Computed values

TlSmS2 [R-3m], mobile holes (h⁺) by r2SCAN + spin-orbit coupling → Seebeck coefficient at 300 K (doping 1e+18 per cm³) 367 μV/K, Seebeck coefficient at 300 K (doping 1e+19 per cm³) 181 μV/K, Seebeck coefficient at 300 K (doping 1e+20 per cm³) 56 μV/K
Cs2RbWBr6 [Fm-3m] by r2SCAN (remark: without LO-TO splitting) → top optical phonon 206 cm-1
Ni5Ru [Cmmm] by r2SCAN → resistivity times mean free path along worst axis 11.8 ×10⁻¹⁶ Ω m², spin polarisation of current 44 %
KCdTiCl6 [C2/c] by r2SCAN+U+rVV10 shifted to the HSE06 gap → refractive index at long wavelengths 1.75, electronic permittivity 3.05, refractive index at 589 nm 1.78, birefringence at long wavelengths 0.031, birefringence at 589 nm 0.038, Abbe number 26
InAl5 [P4/mmm] by r2SCAN → volume 18 Å³/atom
Ga2Al4PNAs4 [Cm], under +3% shear between [001] and [010] by HSE06 → theoretical smallest direct gap 1.065 eV, energy relative to the unstrained cell 3.158 meV/atom, shear stress 1.689 GPa
AuInO2 [R-3m] by r2SCAN shifted to the HSE06 gap → theoretical onset above band gap 2.25 eV, onset of direct absorption at 10 per μm 4.20 eV, direct absorption at 589 nm 0.00 per μm, efficiency of an ideal solar cell 0.5 μm thick by direct absorption 1.4 %
amorphous Sb34Ge15Se51 by r2SCAN+rVV10 (remark: a learned potential made the glass; its conductivities tend to be high) → Cahill-Pohl minimum thermal conductivity at 300 K 0.27 W/(m K), Cahill-Pohl minimum thermal conductivity at high temperature 0.28 W/(m K), longitudinal speed of sound 2.35 km/s, transverse speed of sound 1.25 km/s
AgAsSe2 [R-3] by r2SCAN+rVV10 shifted to the HSE06 gap → theoretical onset above band gap 0.19 eV, onset of direct absorption at 10 per μm 2.35 eV, direct absorption at 589 nm 2.9 per μm, efficiency of an ideal solar cell 0.5 μm thick by direct absorption 23.5 %
Y2Sc [P-62m] by r2SCAN → net moment 0.0 μB/atom
Sc2BiS [R-3m] by PBEsol → volume 21 Å³/atom
BaTi(AsO4)2 [C2/m] by r2SCAN → bulk modulus 58 GPa
TiW8Mn [R-3m] by r2SCAN → net moment 0.0 μB/atom
V2WTe6 [C2/m] by r2SCAN+rVV10 → volume 26 Å³/atom
Ca2Ag12Al5 [R-3m] by r2SCAN → unscreened plasma energy of free electrons 4.10 eV, least unscreened plasma energy over polarisations 3.97 eV, lowest plasmon 8.56 eV, plasmonic quality −ε1/ε2 at 633 nm 1.3, sunlight absorbed by an opaque piece 25 %, daylight through a 10 nm film 31 %
PbCd2Se3 [Imm2] by DD-RSH-CAM → theoretical band gap 2.5 eV